DFT results

Calculations on Hf1 Li2 Pb1 Se4 (Pmm2) with PET-OMat-S (machine-learned potential) yield a unit cell volume of 195.2 Å³ and a number of atoms in the cell of 8.
With PBEsol+D3(BJ), we obtain for AgCuAl2Se4 (I-42m) a unit cell volume (16 atoms) of 352.4 Å³.
With r2SCAN, we obtain for In2 Ir2 Pd1 Zn1 Zr3 (Amm2) a unit cell volume (18 atoms) of 331.7 Å³.
Calculations on Al3 Ca2 Mn5 (I4/mmm) with r2SCAN yield a unit cell volume (20 atoms) of 398.4 Å³.
Calculations on Al1 Ga3 P3 Sb1 (Pm) with PBEsol yield a unit cell volume of 176.6 Å³ and a number of atoms in the cell of 8.
Calculations on Cu3 In2 (Cmce) with PBEsol yield a unit cell volume of 318.9 Å³ and a number of atoms in the cell of 20.
Calculations on Co1 Ta2 (I4/mcm) with SevenNet-0 (machine-learned potential) yield a unit cell volume (Z = 4) of 187.3 Å³.
Calculations on As1 Bi1 O1 Sr4 (I4mm) with vdW-DF3-opt2 yield a unit cell volume of 411.4 Å³ and a number of formula units Z of 2.
Calculations on Br6 Cs1 Li1 Te1 (P312) with PET-OMAD-S (machine-learned potential) yield a unit cell volume (9 atoms) of 339.7 Å³.
Calculations on N1 Nd5 Se4 (R-3m) with r2SCAN yield a unit cell volume (hexagonal axes) of 733.5 Å³ and a number of atoms in the cell of 30.
With PET-OMat-S (machine-learned potential), we obtain for Sr3Mg2As4 (C2/m) a unit cell volume of 485.6 Å³, a number of atoms in the cell of 18 and a volume per atom of 26.98 Å³.
Calculations on Rb4Ba4TiNb2WO15(O2) (P1) with r2SCAN yield a unit cell volume of 533.9 Å³ and a number of formula units Z of 1.